MoP2 (molybdenum diphosphide) (C2/m, #12), uniaxially strained by +2.4% along [001], zero transverse strain by HSE -> N(E) within ~0.2 eV of E_F 0.128 states/eV per atom, energy difference ΔE with respect to the unstrained lattice 9.649 meV/atom, stress along the uniaxial loading direction (positive for tension) 9.235 GPa
AuNi4La (F-43m, #216) by r²SCAN -> DOS(E_F) 0.78 per eV per atom